optB86b-vdW predicts that MgAl$_2$SnAs$_4$ (space group I$\bar{4}$2m, #121) has a unit cell volume (Z = 2) of 407.7 Å³. rev-vdW-DF2 gives TiHf$_2$S$_5$Se (space group Cm, #8) a cell volume V of 386.0 Å³, a number of formula units Z of 2 and a volume per atom of 21.45 Å³.